- Be2 Cl8 K1 Sc1 [R-3]: r2SCAN+rVV10 V/N 22.6 Å³/atom
- clinoenstatite (MgSiO3) [P21/c], Al on Mg's site, site 4e at 0.25 0.65 0.47, in the growth that favours it most: r2SCAN with HSE06 band edges formation energy for EF in the middle of the band gap -0.49 eV
- Be7 N6 Si1 [P42/nnm]: DD-RSH-CAM calculated band gap 4.77 eV
- Cu2 Hf1 Zn3 [P63/mmc]: r2SCAN wavelength of the reflectance dip 450 nm, reflectance at the dip 41 %
- C16H15BrN2OS2 [P-1]: r2SCAN+rVV10 energy above the convex hull 266 meV/atom, cohesive energy per atom 4.84 eV per atom, ρ_calc 1.69 g/cc
- Ir1 N2 Zr4 [Cmcm]: r2SCAN E_f -1.44 eV per atom
- Cd3Pd on amorphous HfO2: r2SCAN with HSE06 band edges (remark: a learned potential made the glass; doubtful) p-type SBH 4.01 eV
- La2PbI2 [R-3m], +0.5% biaxial strain in the (001) plane: vdW-DF3-opt1 V/N 39.6 Å³/atom